At the r2SCAN level, cadmium selenochromite spinel (absolute temperature 600 K) shows a lattice thermal conductivity of 3.9 W/(m K), an isotopically pure lattice thermal conductivity of 4.0 W/(m K), a lattice thermal conductivity in 100 nm grains of 2.4 W/(m K), a lattice thermal diffusivity of 2.2 mm²/s, an isochoric heat capacity of 1.81 MJ/(m³ K) and a heat capacity weighted anharmonic linewidth percent of frequency of 1.8.
At the r²SCAN+rVV10 with HSE06 band edges level, substitutional O on the S site (O_S) in Ag1 Bi1 P2 S6 in P-1 (2i site, fractional coordinates 0.18, 0.82, 0.08, growth regime where this defect forms most readily) (remark: further charges may be stable) shows a formation energy with Fermi level in mid gap of 0.51 eV.
According to r2SCAN, Pt1 Ru5 Ta6 in Immm has a mean Bader charge (Ta) of 1.19 e, a mean Bader charge (Ru) of -1.13 e and a mean Bader charge (Pt) of -1.51 e.
At the HSE06 level, N on O's site next to interstitial Cu in alpha-Al2O3 in R-3c (remark: N_O–Cu_i(+5) may not be converged) shows a binding energy (positive if they attract) (N_O(+3) + Cu_i(+2) → N_O–Cu_i(+5)) of -1.68 eV.
According to r2SCAN, the (001) surface of LiCa2InGe2 in Pnma (ending in LiCaGe over In) has a surface energy of 0.8 J/m2.
At the r²SCAN+rVV10 level, Ac4 P5 Th1 in I4/m shows a permittivity at 633 nm (ε1) of 9.3 and a permittivity at 633 nm (ε2) of 6.3.
At the r2SCAN level, P4 Rb2 Si1 Zn3 in C222 shows an electron density of states mass of 0.84 m_e, an effective density of conduction states at 300 K of 1.9e+19 per cm³, a distance to the next conduction band of 0.88 eV, a hole mass of 0.77 m_e, a hole density of states mass of 2.0 m_e and an effective density of valence states at 300 K of 7e+19 per cm³.
At the HSE03 level, Al3 Ir1 Ni1 Ru1 in P4mm shows a density of states within about 0.2 eV of the Fermi level of 0.203 states/eV per atom.